First-principles data

Task: estimate the r2SCAN+rVV10 result for arsenic (R3).
Answer: unit cell volume (hexagonal axes) 873.6 Å³ and number of atoms in the cell 39

Task: estimate the DFT (PBEsol) result for ordered Cs2SiAs1.5P0.5 (Cm).
Answer: unit cell volume (20 atoms) 683.5 Å³

Q: What does HSE06 hybrid DFT give for inverse spinel zinc orthostannate (Imma)?
A: The unit cell volume (Z = 4) is 325.6 Å³ and the volume per atom is 11.63 Å³.

Q: What does DFT (PBEsol) give for In2AsBi (I-42d)?
A: The conventional cell volume is 523.4 Å³ and the number of atoms in the cell is 16.

Task: estimate the optB88-vdW result for hafnium ditelluride (P-3m1).
Answer: volume of the unit cell (Z = 1) 95.13 Å³

Task: estimate the r2SCAN meta-GGA result for Li2TlInS4 (I-4).
Answer: unit-cell volume 372.6 Å³ and number of atoms in the cell 16

Q: What does DFT (PBEsol) give for GaAlN2 (Pmmn)?
A: The cell volume is 70.84 Å³ and the number of formula units Z is 2.

Q: What does PET-OMat-S (machine-learned potential) give for Ga3NPAs (P3m1)?
A: The volume of the conventional unit cell is 111.7 Å³ and the number of formula units Z is 1.

Q: What does BEEF-vdW give for tetraiodosilane (Pa-3)?
A: The unit cell volume is 2068 Å³ and the number of formula units Z is 8.

Task: estimate the r2SCAN meta-GGA result for LuAgIn (P-62m).
Answer: unit cell volume (9 atoms) 198.1 Å³

Q: What does r2SCAN+rVV10 give for Tl3AmSe3 (P21/m)?
A: The cell volume (14 atoms) is 450.2 Å³.

Task: estimate the r2SCAN meta-GGA result for Pb3Bi24HfTe12Se12S4 (Cm).
Answer: cell volume 3657 Å³ and number of atoms in the cell 112

Q: What does r2SCAN meta-GGA give for Rb2KAu3Bi2 (R-3m)?
A: The unit cell volume (hexagonal axes, Z = 3) is 810.9 Å³ and the volume per atom is 33.79 Å³.

Task: estimate the MS2 result for YCu4Ag (F-43m).
Answer: unit cell volume 348.7 Å³ and number of atoms in the cell 24

Q: What does DFT (PBEsol) give for Nb3Ta3PtAl (R3)?
A: The unit cell volume (hexagonal axes, Z = 3) is 406.7 Å³.

Q: What does PET-OMat-S (machine-learned potential) give for HfZr4Zn (P4/mmm)?
A: The unit-cell volume is 130.0 Å³ and the number of formula units Z is 1.